Simulation summary

We ran r2SCAN meta-GGA on PdAuZn2 (#51) and found that its density of states at the Fermi energy is 0.25 per eV per atom.

When Ca6As2N (#14) is calculated with r2SCAN+rVV10, the density of states at the Fermi energy is 0.070 per eV per atom.

When LaIr2GaGe (#129) is calculated with r2SCAN meta-GGA, the density of states at the Fermi energy is 0.58 per eV per atom.

We ran r2SCAN meta-GGA on Sr8CuAu2 (#12) and found that its density of states at the Fermi energy is 0.84 per eV per atom.

We ran r2SCAN meta-GGA on Ag3Zn7 (#12) and found that its density of states at the Fermi energy is 0.22 per eV per atom.

When La6Si2Sb (#71) is calculated with r2SCAN meta-GGA, the density of states at the Fermi energy is 0.74 per eV per atom.

We ran r2SCAN meta-GGA on Sr2Co2Si2C (#12) and found that its density of states at the Fermi energy is 0.46 per eV per atom.

When CrRh (Cmmm) is calculated with r2SCAN meta-GGA, the density of states at the Fermi energy is 0.80 per eV per atom.

When YPd2Cu (#139) is calculated with r2SCAN meta-GGA, the density of states at the Fermi energy is 0.28 per eV per atom.

When Pr2NiGa12 (#125) is calculated with r2SCAN meta-GGA, the density of states at the Fermi energy is 0.23 per eV per atom.

We ran r2SCAN meta-GGA on YAu6Si2 (#123) and found that its density of states at the Fermi energy is 0.31 per eV per atom.

We ran r2SCAN meta-GGA on MgNiIn (P21/m) and found that its density of states at the Fermi energy is 0.41 per eV per atom.

We ran r2SCAN meta-GGA on Y2Cu3Ga4Al (#115) and found that its density of states at the Fermi energy is 0.32 per eV per atom.

We ran r2SCAN meta-GGA on CaOsSi (P4/nmm) and found that its density of states at the Fermi energy is 0.38 per eV per atom.

When Ni8PtP2 (#8) is calculated with r2SCAN meta-GGA, the density of states at the Fermi energy is 0.78 per eV per atom.

When BaPd3In5 (#63) is calculated with r2SCAN meta-GGA, the density of states at the Fermi energy is 0.42 per eV per atom.

When VMnRh6 (#123) is calculated with r2SCAN meta-GGA, the density of states at the Fermi energy is 0.89 per eV per atom.

When Mg2Co3Ni (R-3m) is calculated with r2SCAN meta-GGA, the density of states at the Fermi energy is 0.71 per eV per atom.

When ZrNbSi (#62) is calculated with r2SCAN meta-GGA, the density of states at the Fermi energy is 0.56 per eV per atom.

When TiCoAs (#62) is calculated with r2SCAN meta-GGA, the density of states at the Fermi energy is 0.19 per eV per atom.

We ran r2SCAN meta-GGA on Cu7Zn (Fm-3m) and found that its density of states at the Fermi energy is 0.30 per eV per atom.

We ran r2SCAN meta-GGA on LaPdSn4 (#63) and found that its density of states at the Fermi energy is 0.46 per eV per atom.

When Ag5Cu3F12 (#189) is calculated with r2SCAN+U, the density of states at the Fermi energy is 0.28 per eV per atom.

When Ir2AuBe3 (P4/mmm) is calculated with r2SCAN meta-GGA, the density of states at the Fermi energy is 0.17 per eV per atom.

We ran r2SCAN meta-GGA on Ti2Pd9Te (P4/mmm) and found that its density of states at the Fermi energy is 0.50 per eV per atom.

When CaAgGa2Al (#119) is calculated with r2SCAN meta-GGA, the density of states at the Fermi energy is 0.35 per eV per atom.

When Ba3Mg2Ag4 (C2/m) is calculated with r2SCAN meta-GGA, the density of states at the Fermi energy is 0.70 per eV per atom.

When CaNi2As2 (#139) is calculated with r2SCAN meta-GGA, the density of states at the Fermi energy is 0.46 per eV per atom.

We ran r2SCAN meta-GGA on Y3Mg2Pd3 (P63/mcm) and found that its density of states at the Fermi energy is 0.72 per eV per atom.

When AgCuIn2Se4 (#121) is calculated with r2SCAN+rVV10, the density of states at the Fermi energy is 0.003 per eV per atom.

We ran r2SCAN meta-GGA on Zr11Co4Cu9 (#65) and found that its density of states at the Fermi energy is 0.77 per eV per atom.

When La3MgIn (#63) is calculated with r2SCAN meta-GGA, the density of states at the Fermi energy is 0.72 per eV per atom.